* (11-20)-oriented SrMgZn2Ge2 surface (P-3m1), thickness t = 10.7 Å: DFT (PBEsol) DOS within ~0.2 eV of EF 0.203 states/eV per atom
* bismuth indate (110) deposited on Sr2In2O5(100): r2SCAN+rVV10 shortest interatomic distance across the interface 2.07 Å